Ag1 Cs1 Te3 (C2/c) | r2SCAN+rVV10 | density 5.53 g/cm3 | signed distance to the hull of all other phases (positive above) 40 meV per atom | cohesive energy 2.76 eV per atom
Hf3Fe deposited on Al2O3 | r2SCAN with HSE06 band edges (remark: a learned potential made the glass; doubtful) | p-type Schottky barrier 4.724 eV